{"compound": "BBe₂Fe₃Nb₃", "space_group": "P-62m", "method": "r2SCAN", "net magnetic moment per f.u. [μ_B]": 0.00}
{"compound": "MgMnSe₆Ta₂", "space_group": "P1", "method": "r2SCAN+rVV10", "remark": "the magnetic order is undecided", "magnetic moment [μB/formula unit]": 2.03}
{"compound": "Fe₂ScTi", "space_group": "P4/mmm", "method": "optB86b-vdW", "magnetic moment [μB per formula unit]": 0.17}
{"compound": "Fe₅Ge₂", "space_group": "C2/m", "method": "r2SCAN", "magnetic moment [μB/formula unit]": 13.09}
{"compound": "CoPtCu5", "space_group": "Cm", "method": "LDA", "remark": "another spin order may be lower", "net moment per formula unit [μB]": 1.54}
{"compound": "Au₄NbV₃", "space_group": "I4/mmm", "method": "HSE06", "remark": "another spin order may be lower", "net magnetisation [μB per formula unit]": 6.28}
{"compound": "BaCuGeN", "space_group": "P4/nmm", "method": "PBEsol", "net moment [μB/formula unit]": 0.00}
{"compound": "As₂Ca₄GaLiTe₃", "space_group": "P2/m", "method": "r2SCAN+rVV10", "magnetic moment [μB per formula unit]": 0.00}